Computed values

crystal; space group; system; method; electronic specific-heat coefficient γ [mJ/(mol K²)]
Al3NiLuLa2Ge2; Amm2; -; PBEsol+DMFT; 10.710
MnCo; P3m1; -; PBEsol+DMFT; 13.404
Sr2NiO3Cl; P4/nmm; (100) surface, 3.8 Å film; PBEsol+DMFT; 40.334
Ti4Ga2CN; P-3m1; -; PBEsol+DMFT; 11.040